First-principles data

PBE run on Na2BeGeO4 (space group Pc, #7) finished: total magnetic moment = 0.00 μB per formula unit
r2SCAN run on BaMgO2 (space group P3121, #152) finished: magnetic moment = 0.00 μB/formula unit
r2SCAN run on GdRe2Si2 (space group I4/mmm) finished: magnetic moment = 7.2 μB/formula unit
r2SCAN+rVV10 run on CsAgCu2Te2 (space group P-1, #2) finished: magnetic moment per formula unit = 0.00 μB
r2SCAN run on AgBiO3 (space group R-3) finished: total magnetic moment per formula unit = 0.00 μB
r2SCAN run on LiRu2ZnP2 (space group P4mm, #99) finished: total spin moment = 0.00 μB/formula unit
r2SCAN run on LaAlZrO5 (space group C2, #5) finished: net moment = 0.00 μB per formula unit
r2SCAN+rVV10 run on MgCd2Se3 (space group Imm2, #44) finished: total magnetic moment per formula unit = 0.00 μB
r2SCAN run on CeSc2In9(BO3)12 (space group P3, #143) (remark: the magnetic order is undecided) finished: total spin moment = 1.00 μB per formula unit
r2SCAN run on La6GaGe2 (space group Immm, #71) finished: net moment per formula unit = 0.57 μB
r2SCAN run on Ca2TiCrO6 (space group P4/mmm, #123) (remark: another spin order may be lower) finished: total magnetic moment = 2.0 μB per formula unit
TASK run on C6H6Cl6FeO9Ru2 (space group P-1, #2) finished: net moment = 4.00 μB/formula unit
r2SCAN run on CuAuF6 (space group R-3) finished: total spin moment = 0.00 μB per formula unit
r2SCAN run on Ti2Co2Pt (space group Cmcm, #63) finished: total spin moment per formula unit = 0.00 μB
PBEsol run on diplatinum silicide (Pt2Si) (space group I4/mmm, #139) finished: net moment = 0.00 μB/formula unit
r2SCAN run on TaBe2B5 (space group P-4m2) finished: net moment = 0.00 μB per formula unit